Computed values

At the r2SCAN+rVV10 level, AgAuGa$_2$Te$_4$ (space group I$\bar{4}$) (at a temperature of 300 K) shows a third-order anharmonic force in classically sampled thermal configurations as a percent of the harmonic force of 23, a 4ph percentage of the scattering rate of heat-carrying modes of 33 and a percentage contribution of tunneling to thermal conductivity of 18.
At the r2SCAN level, Hf$_2$Pd$_4$Cu$_3$ (space group C2/m) shows a Hf 5d orbital occupancy per atom of 3.0, an occupied Hf 5d band centre relative to E$_F$ of -2.98 eV, a Pd 4d orbital occupancy per atom of 9.3, an occupied Pd 4d band centre relative to E$_F$ of -3.53 eV, a Cu 3d orbital occupancy per atom of 9.7 and an occupied Cu 3d band centre relative to E$_F$ of -2.94 eV.
At the r2SCAN with HSE06 band edges level, Li on Sr's site in SrGaTaO5 (space group C2/c) shows an emission bandwidth at 300 K for electron capture by a center of charge 0 of 0.74 eV.
According to r2SCAN+rVV10, NaPb$_2$LaS$_4$ (space group I4/mmm) has a Na phonon band center of 142 1/cm, a Pb phonon band center of 64 1/cm, a La phonon band center of 105 1/cm and a S phonon band center of 180 1/cm.
According to HSE06, a chemically disordered alloy of Y$_{0.375}$Ca$_{0.625}$VO$_3$ (space group Pnma) has a computed band-gap energy of 1.36 eV.
At the PBEsol level, In4AsPSb2 (space group I-4) (-1% uniaxial strain along [001]) shows a lowest optical-branch frequency at the BZ center (negative for an imaginary mode) of 42.94 1/cm.
At the r2SCAN level, ZrW$_2$Mn$_9$ (space group R$\bar{3}$m) shows a mean net atomic charge of Zr from Bader analysis of 1.50 e, a mean net atomic charge of W from Bader analysis of -0.01 e and a mean net atomic charge of Mn from Bader analysis of -0.16 e.
According to r2SCAN+rVV10, RbPt$_2$Se$_3$ (space group R$\bar{3}$m) has a shear modulus of 16.9 GPa, an elastic modulus of 43.4 GPa, a Poisson's ratio ν of 0.28, a crystal density of 7.52 g/cm3, a bulk modulus −V(∂P/∂V) of 29.5 GPa and an elastic anisotropy (universal index) of 1.6.
According to r2SCAN, K2ZrW3O12 (space group R-3m) has a K 3p orbital occupancy per atom of 6.0, an occupied K 3p band center relative to the valence band maximum of -11.96 eV, a Zr 4d orbital occupancy per atom of 1.7, an occupied Zr 4d band center relative to the valence band maximum of -2.73 eV, a W 5d orbital occupancy per atom of 3.0 and an occupied W 5d band center relative to the valence band maximum of -4.09 eV.
According to r2SCAN+rVV10 shifted to the HSE06 gap, C$_6$H$_8$MnN$_2$O$_4$S (space group Cmcm) has a refractive index extrapolated to infinite wavelength of 1.79, an ion-clamped dielectric constant of 3.19, a real part of the complex refractive index at 589 nm of 1.83, a birefringence in the long-wavelength limit of 0.131, a Δn(589 nm) of 0.157 and an Abbe's number of 25.
According to r2SCAN, HfNbGe (space group Pnma) has an average interband dielectric loss factor ε″ over the 800–2500 nm band of 37.
At the r2SCAN level, KBS2O8 (space group P4/ncc) shows a density of states effective mass for electrons of 0.60 m_e, a N$_C$ (300 K) of 1.2e+19 cm⁻³, an energy of the next conduction band above the lowest one of 1.04 eV, a hole mass of 9.4 m_e, a density of states effective mass of holes of 8.0 m_e and an effective density of states in the valence band at 300 K of 5.7e+20 cm⁻³.
At the r2SCAN level, non-crystalline Fe$_{0.76}$Y$_{0.1}$Co$_{0.08}$B$_{0.06}$ (remark: a learned potential made the glass; this method failed its lab check) shows a phonon contribution to the thermal conductivity at 300 K of 0.77 W m⁻¹ K⁻¹.
At the r2SCAN level, Sc$_5$ZrAs$_6$ (space group C2/m) shows a minimum Sc–As interatomic distance of 2.73 Å and a minimum Zr–As interatomic distance of 2.73 Å.
According to PBEsol, Rh2CuSi (space group P4/mmm) has a lowest optical-branch frequency at the BZ center (negative for an imaginary mode) of 109.9 1/cm, an ab-plane electron-phonon resistivity at 300 K of 7.126 μΩ·cm, a phonon-limited resistivity along the c axis at 300 K of 10.05 μΩ·cm, an electron-phonon coupling constant λ of 0.172 and an electron MFP at 300 K of 18.12 nm.
At the r2SCAN+U+rVV10 level, Fr$_3$Mn$_2$Cl$_7$ (space group I4/mmm) shows an energy above the convex hull of 6 meV atom⁻¹, a crystal density of 4.72 g/cm3 and a formation energy with SOC of -1.993 eV atom⁻¹.